Ir3MnP4Y2 (P-4m2) by r²SCAN => electrons per atom (filled shells, P 3p) 3.6, band centre from the Fermi level (filled shells, P 3p) -5.18 eV
Pd12Pt3Rh (P4/mmm) by r²SCAN => electrons per atom (filled shells, Rh 4d) 8.1, band centre from the Fermi level (filled shells, Rh 4d) -2.45 eV, electrons per atom (filled shells, Pd 4d) 9.2, band centre from the Fermi level (filled shells, Pd 4d) -2.73 eV, electrons per atom (filled shells, Pt 5d) 9.0, band centre from the Fermi level (filled shells, Pt 5d) -2.94 eV
CdCs2Se4Sn (I-42m) by r²SCAN+rVV10 => electrons per atom (filled shells, Cs 5p) 6.0, band centre from the valence band top (filled shells, Cs 5p) -7.81 eV, electrons per atom (filled shells, Cd 4d) 10, band centre from the valence band top (filled shells, Cd 4d) -7.63 eV, electrons per atom (filled shells, Sn 5s) 1.3, band centre from the valence band top (filled shells, Sn 5s) -7.41 eV
Bi2La4SeSn (P2/m) by r²SCAN+rVV10 => electrons per atom (filled shells, Se 4p) 4.6, band centre from the Fermi level (filled shells, Se 4p) -3.71 eV
ScTiIrZn (F-43m) by r²SCAN => electrons per atom (filled shells, Zn 3d) 9.9, band centre from the Fermi level (filled shells, Zn 3d) -7.57 eV
CrP8W3 (Cm) by r²SCAN => electrons per atom (filled shells, W 5d) 5.2, band centre from the Fermi level (filled shells, W 5d) -3.88 eV, electrons per atom (filled shells, Cr 3d) 5.3, band centre from the Fermi level (filled shells, Cr 3d) -2.61 eV, electrons per atom (filled shells, P 3p) 3.4, band centre from the Fermi level (filled shells, P 3p) -4.85 eV
Cu2Au5Al (Pbam) by r²SCAN => electrons per atom (filled shells, Cu 3d) 9.8, band centre from the Fermi level (filled shells, Cu 3d) -2.52 eV, electrons per atom (filled shells, Au 5d) 9.7, band centre from the Fermi level (filled shells, Au 5d) -4.98 eV, electrons per atom (filled shells, Al 3p) 2.6, band centre from the Fermi level (filled shells, Al 3p) -4.71 eV
Cu2MgPd6 (P42/mnm) by r²SCAN => electrons per atom (filled shells, Pd 4d) 9.4, band centre from the Fermi level (filled shells, Pd 4d) -2.53 eV, electrons per atom (filled shells, Cu 3d) 9.8, band centre from the Fermi level (filled shells, Cu 3d) -2.08 eV
Sc (Fm-3m) by r²SCAN => electrons per atom (filled shells, Sc 3d) 1.8, band centre from the Fermi level (filled shells, Sc 3d) -0.95 eV
BiIn6Mg2 (C2/m) by r²SCAN => electrons per atom (filled shells, Bi 6p) 3.4, band centre from the Fermi level (filled shells, Bi 6p) -2.94 eV
In4NiPd2Sr (R-3m) by r²SCAN => electrons per atom (filled shells, Ni 3d) 9.0, band centre from the Fermi level (filled shells, Ni 3d) -1.58 eV, electrons per atom (filled shells, Pd 4d) 9.4, band centre from the Fermi level (filled shells, Pd 4d) -3.27 eV, electrons per atom (filled shells, In 5s) 1.2, band centre from the Fermi level (filled shells, In 5s) -5.78 eV
AgPt3Y4 (R-3m) by r²SCAN => electrons per atom (filled shells, Y 4d) 2.1, band centre from the Fermi level (filled shells, Y 4d) -2.78 eV, electrons per atom (filled shells, Pt 5d) 9.0, band centre from the Fermi level (filled shells, Pt 5d) -3.48 eV, electrons per atom (filled shells, Ag 4d) 9.7, band centre from the Fermi level (filled shells, Ag 4d) -5.51 eV
Ca2GaZn (P4/mmm) by r²SCAN => electrons per atom (filled shells, Zn 3d) 10, band centre from the Fermi level (filled shells, Zn 3d) -7.16 eV, electrons per atom (filled shells, Ga 4s) 1.7, band centre from the Fermi level (filled shells, Ga 4s) -5.77 eV, electrons per atom (filled shells, Ga 4p) 3.0, band centre from the Fermi level (filled shells, Ga 4p) -1.34 eV
V3Ni2Rh3 (Immm) by r²SCAN => electrons per atom (filled shells, V 3d) 3.8, band centre from the Fermi level (filled shells, V 3d) -2.36 eV, electrons per atom (filled shells, Ni 3d) 8.8, band centre from the Fermi level (filled shells, Ni 3d) -2.26 eV, electrons per atom (filled shells, Rh 4d) 8.3, band centre from the Fermi level (filled shells, Rh 4d) -3.40 eV
GaPt12Y3 (P4/mmm) by r²SCAN => electrons per atom (filled shells, Y 4d) 2.2, band centre from the Fermi level (filled shells, Y 4d) -3.37 eV, electrons per atom (filled shells, Pt 5d) 9.0, band centre from the Fermi level (filled shells, Pt 5d) -3.12 eV, electrons per atom (filled shells, Ga 4s) 1.3, band centre from the Fermi level (filled shells, Ga 4s) -6.81 eV
AcLa3Rb4Se8 (R-3m) by r²SCAN+rVV10 => electrons per atom (filled shells, Rb 4p) 6.0, band centre from the valence band top (filled shells, Rb 4p) -10.02 eV, electrons per atom (filled shells, La 5d) 1.7, electrons per atom (filled shells, La 4f) 0.2, band centre from the valence band top (filled shells, La 4f) -0.53 eV, electrons per atom (filled shells, Ac 6d) 1.8